beta-Ga2O3 (C2/m), F on O's site next to Fe on Ga's site / r2SCAN / (+2/+1) charge transition level above the VBM: 0.17 eV / (+1/0) charge transition level above the VBM: 2.50 eV
monoclinic LaIn2SnTe4 (No. 10) / r2SCAN+rVV10 / Fermi-level density of states g(E_F) in the presence of SOC: 0.50 per eV per atom
tetragonal VCoNi2 (No. 119) / r2SCAN / magnetisation μ_0M: 0.19 T / spin polarisation at the Fermi level: -38 %
rhombohedral LaCoH6 (No. 166) / r2SCAN / CBM effective mass: 0.76 m_0
hexagonal ScPdGe (No. 189), (10-10) surface, a half layer of Pd termination above ScPdGe / r2SCAN / work function: 4.20 eV
trigonal Ni3Cr10O18 (No. 147) / r2SCAN+U shifted to the HSE06 gap / photon energy at which the direct absorption coefficient reaches 1 μm⁻¹: 4.27 eV / computed offset of the absorption onset above the band gap: 0.30 eV / photon energy at which the direct absorption coefficient reaches 10 μm⁻¹: 4.59 eV / direct-transition absorption coefficient α(589 nm): 0.00 per μm / ideal solar cell efficiency η (thickness L = 0.5 μm, direct absorption): 0.0 %
cubic Cd3Al2Si3O12 (No. 230) / r2SCAN / electron occupation of the 4d subshell per cadmium atom: 9.9 / normalized first moment of the occupied Cd 4d projected density of states about the VBM: -6.08 eV / electron occupation of the 3p subshell per aluminum atom: 0.7 / normalized first moment of the occupied Al 3p projected density of states about the VBM: -4.72 eV / electron occupation of the 3p subshell per silicon atom: 0.9 / normalized first moment of the occupied Si 3p projected density of states about the VBM: -4.37 eV
orthorhombic Ho2Te3 (No. 70) / r2SCAN+rVV10 / NN Ho–Te separation: 3.04 angstrom
Y5Au2Si2 (Cmce) / r2SCAN / formation energy per atom: -0.84 eV per atom
cubic LiSc2Os (No. 225) / r2SCAN+rVV10 / formation energy per atom: -0.30 eV per atom
Ba4Bi2S (C2/m) / r2SCAN+rVV10 / ⟨q_Bader⟩(Ba): 1.26 e / ⟨q_Bader⟩(Bi): -1.77 e / ⟨q_Bader⟩(S): -1.50 e
orthorhombic Nb4SiCN2 (No. 25) / PBEsol / VRH shear modulus G: 106.2 GPa / polycrystalline Young's modulus (Hill): 279.2 GPa / ν_H: 0.315 / polycrystalline P-wave velocity: 7.271 km/s / aggregate shear-wave velocity V_S: 3.781 km/s / θ_D from elastic constants: 545.9 K
monoclinic Ta3NbO4(AsO4)4 (No. 4) / r2SCAN / mass per unit volume: 4.95 g/cc / energy above the lowest-energy combination of other phases: 0 meV atom⁻¹ / cohesive energy E_c: 5.72 eV per atom
melt-quenched amorphous Si29.5Ca13.2O27.5N29.8 / r2SCAN+rVV10 (remark: a learned potential made the glass) / optical dielectric constant: 3.32 / static relative permittivity: 9.93
low quartz (SiO2), (N_O + Ga_Si) complex / PBE0 (remark: the host may rearrange around Ga_Si–N_O(+3); Ga_Si–N_O(+3) may not be converged) / (+3/+1) charge transition level above the VBM: 1.36 eV
tetragonal Fr2USe4 (No. 139) / r2SCAN+rVV10 / volume per atom: 38.1 Å³/atom